Simulation summary

Calculations on Ca5Ga5Si3H2 (R3m) with DFT (r2SCAN) yield a magnetic moment per formula unit of 0.00 μB.

With DFT (r2SCAN), we obtain for RaGeO3 (P6_3/mmc) a magnetic moment of 0.00 μB/formula unit.

With r2SCAN+rVV10, we obtain for Ca2SnS4 (Cmmm) a total spin moment of 0.00 μB per formula unit.

With r2SCAN+rVV10, we obtain for Sn2Sb (P-3m1) a net moment of 0.00 μB/formula unit.

With DFT-PBE, we obtain for Sc2NiSi (Pmn2_1) a total spin moment of 0.00 μB per formula unit.

Calculations on Zr2Ir6B (Fm-3m) with DFT (r2SCAN) yield a total spin moment of 0.00 μB/formula unit.

With r2SCAN+rVV10, we obtain for MgAuInSe2 (P-3m1) a magnetic moment of 0.00 μB per formula unit.

Calculations on LaPdSb (P6_3mc) with r2SCAN+rVV10 yield a total spin moment per formula unit of 0.00 μB.

Calculations on IrB3S3 (Cm) with DFT (r2SCAN) yield a M_tot of 0.00 μB per formula unit.

Calculations on calcite-type indium orthoborate with DFT (r2SCAN) yield a net moment per formula unit of 0.00 μB.

With DFT-PBE, we obtain for MnNbO4 (Cmmm) (remark: not the ground state) a magnetic moment of 4.00 μB/formula unit.

Calculations on CaCrCl6 (R-3) with r2SCAN+rVV10 (remark: another spin order may be lower) yield a magnetic moment of 2.0 μB per formula unit.

Calculations on La2Fe2P2N (C2/m) with DFT (r2SCAN) yield a net moment per formula unit of 0.00 μB.

Calculations on KTi4N5 (R-3m) with DFT (r2SCAN) yield a magnetic moment of 0.00 μB/formula unit.

Calculations on Rb3NiO2(CO3) (P-1) with r2SCAN+U yield a magnetic moment per formula unit of 0.00 μB.

Calculations on Cs2TlMoF6 (Fm-3m) with DFT (r2SCAN) yield a magnetic moment of 3.0 μB per formula unit.

Calculations on Mg2Si (Fm-3m) with rev-vdW-DF2 yield a total magnetic moment per formula unit of 0.00 μB.

With DFT (r2SCAN), we obtain for MoNiSi (F-43m) (remark: another spin order may be lower) a M_tot per f.u. of 1.87 μ_B.

Calculations on Ba3GeO5 (I4/mcm) with r2SCAN0 yield a total spin moment of 0.00 μB per formula unit.

Calculations on Zr2Sn2C (P-3m1) with DFT (r2SCAN) yield a total spin moment per formula unit of 0.00 μB.

With DFT-PBEsol, we obtain for In3V3As8 (Pm) (remark: another spin order may be lower) a M_tot per f.u. of 0.78 μ_B.

Calculations on LaYIrO5 (C2/m) with DFT (r2SCAN) yield a total magnetic moment per formula unit of 1.00 μB.

With DFT (r2SCAN), we obtain for MgCo6GaGe5 (P-6m2) a net moment of 0.00 μB/formula unit.

Calculations on wolframite-type manganese molybdate (P2/c) with r2SCANh (remark: in its own antiferromagnetic order) yield a magnetic moment of 0.00 μB per formula unit.